First-principles data

According to r2SCAN, Li1 Pd5 Tl2 (space group I4/mmm) has an optical absorption per unit volume of a small spherical particle in water between 400 and 700 nm of 19 μm²/μm³ and an optical absorption per unit volume of a small spherical particle in water between 700 and 1350 nm of 3.5 μm²/μm³.

According to r2SCAN, FeCo7 (space group Fmmm) has an optical absorption per unit volume of a small spherical particle in water between 400 and 700 nm of 15 μm²/μm³ and an optical absorption per unit volume of a small spherical particle in water between 700 and 1350 nm of 4.3 μm²/μm³.

According to r2SCAN, Ga9 Rh2 Y3 (space group Immm) has an optical absorption per unit volume of a small spherical particle in water between 400 and 700 nm of 12 μm²/μm³ and an optical absorption per unit volume of a small spherical particle in water between 700 and 1350 nm of 3.3 μm²/μm³.

At the r2SCAN level, Mg1 Pd3 Sb4 Sr2 (space group P-4m2) shows an optical absorption per unit volume of a small spherical particle in water between 400 and 700 nm of 19 μm²/μm³ and an optical absorption per unit volume of a small spherical particle in water between 700 and 1350 nm of 11 μm²/μm³.